DFT results

Task: estimate the MS-B86bl result for Sc3AsSeS in Imm2, No. 44.
Answer: cell volume 238.5 Å³ and number of formula units Z 2

Q: What does r2SCAN+D3(BJ) give for BiSbS4 in Cm, No. 8?
A: The cell volume is 571.8 Å³ and the number of atoms in the cell is 24.